CsRb2UCl6 (space group P21/c) was studied in hybrid DFT (HSE06), where its calculated minimum vertical gap between the valence and conduction bands equals 2.88 eV.
Within r2SCAN+U, Ca3MgFe2(CO3)6 (space group P-1) is found to have a number of 3d electrons per iron atom in filled states of 6.2, a VBM-referenced center of mass of the occupied Fe 3d partial DOS of -3.19 eV, a number of 2p electrons per carbon atom in filled states of 1.4, a VBM-referenced center of mass of the occupied C 2p partial DOS of -7.63 eV, a number of 2p electrons per oxygen atom in filled states of 4.9 and a VBM-referenced center of mass of the occupied O 2p partial DOS of -4.78 eV.
Ba2Pt4GaSn3 (space group P-4m2) was studied in DFT (r2SCAN), where its plasma energy ħω_p equals 4.04 eV, its vF,rms equals 5.09 ×10⁵ m/s, its figure of merit ρ0λ equals 16.0 ×10⁻¹⁶ Ω m², its minimum unscreened plasma frequency equals 3.00 eV, its largest principal plasma frequency equals 4.47 eV and its best-axis ρλ equals 12.7 ×10⁻¹⁶ Ω m².
Within hybrid DFT (HSE06), Pb3HgSeTe3 (space group Amm2) (remark: without LO-TO splitting) is found to have a highest phonon wavenumber at q = 0 (without LO–TO splitting) of 141 cm-1.
Within DFT (r2SCAN), Ca4ScS5 (space group I4/mmm) is found to have an E_f of -2.34 eV atom⁻¹.
La4SbSe3 (space group Cmmm) was studied in r2SCAN+rVV10, where its occupied Sb 5p band centre relative to EF equals -2.51 eV, its number of 4p electrons per selenium atom in filled states equals 4.5 and its occupied Se 4p band centre relative to EF equals -4.39 eV.
NiPt (space group R-3m) was studied in DFT (r2SCAN), where its R at λ = 450 nm equals 67 %, its R at λ = 550 nm equals 71 %, its R at λ = 633 nm equals 72 % and its R at λ = 650 nm equals 73 %.
Be4CdTe5 (space group I-4m2) was studied in PET-OMat-S+D3(BJ) (machine-learned potential), where its G_Hill equals 30.51 GPa, its E_VRH equals 77.47 GPa, its c11 equals 103.1 GPa, its c12 equals 21.66 GPa, its c13 equals 41.52 GPa and its c33 equals 89.08 GPa.
Within r2SCAN + spin-orbit coupling, Y3BiO3 (space group C2/m) (remark: The undoped crystal's own electrons and holes change the coefficient by 10 μV/K or more up to 10¹⁹ per cm³ at 600 K and up to 10¹⁹ at 900 K, and the second set's often at heavier doping and lower temperature too. Those values hang on the gap, and on giving electrons and holes the same relaxation time. r2SCAN usually makes a gap too narrow. HSE06 gives these bands a gap of 0.70 eV) is found to have a S_undoped(300 K) of 626 uV/K, a S_undoped(600 K) of 374 uV/K and a S_undoped(900 K) of 283 uV/K.
Within r2SCAN with HSE06 band edges, B incorporated on the C sublattice in silicon carbide (space group P3m1) (1b site (1/3, 2/3, 0.35)) (remark: further charges may be stable) is found to have an emission linewidth at 300 K for electron capture by the 0 charge state of 0.36 eV.
Within r2SCAN+rVV10, non-crystalline Bi0.39Al0.21W0.1Te0.3Ox (remark: a learned potential made the glass) is found to have an electronic dielectric constant εel of 4.25 and a total static dielectric constant of 19.4.
Ta10Nb3 (space group P-1) (at 6 GPa) was studied in DFT (r2SCAN), where its maximum distance from Nb to its first-shell neighbors equals 2.842 angstrom and its change in cell volume equals -2.884 %.